DFT results

Cs3PO3S (space group Pnma) | r²SCAN | net magnetic moment per formula unit: 0.00 μB
Be3VO4 (space group Pm-3m) | revPBE | net magnetic moment per formula unit: 0.00 μB
BaMnSn2 (space group I4/mmm) | r²SCAN | net magnetic moment per formula unit: 0.00 μB
Y₆Ga₂N (space group #225) | r²SCAN | net magnetic moment per formula unit: 0.00 μB
FePd (space group P4/nmm) | r²SCAN | net magnetic moment per formula unit: 3.39 μB
GdAgZrO₄ (space group #57) | PBE+U (remark: another spin order may be lower) | net magnetic moment per formula unit: 7.0 μB
Ga₁₂PoS₁₁ (space group #156) | HSE06+D3 | net magnetic moment per formula unit: 0.00 μB
K₂GaSb₂ (space group #62) | r2SCAN+rVV10 | net magnetic moment per formula unit: 0.00 μB
TaCoRh₆ (space group #123) | mBEEF (remark: another spin order may be lower) | net magnetic moment per formula unit: 3.36 μB
Sr₃FeO₅ (space group #123) | r²SCAN (remark: the magnetic order is undecided) | net magnetic moment per formula unit: 3.8 μB
NiIn4Nb5O20 (space group P2/c) | r²SCAN | net magnetic moment per formula unit: 0.00 μB
LiLuO₂ (space group #156) | HSE | net magnetic moment per formula unit: 0.00 μB
Mn₂Fe₃Pt₂Ni₃ (space group #99) | r2SCAN+rVV10 (remark: not the ground state) | net magnetic moment per formula unit: 20.27 μB
NiTiF₆ (space group #225) | PBE+U (remark: other calculations of this phase find no net moment) | net magnetic moment per formula unit: 2.0 μB
CoSb₂O₆ (space group #136) | vdW-DF2 (remark: in its own antiferromagnetic order) | net magnetic moment per formula unit: 0.00 μB
RbAuTe (space group #63) | r2SCAN+rVV10 | net magnetic moment per formula unit: 0.00 μB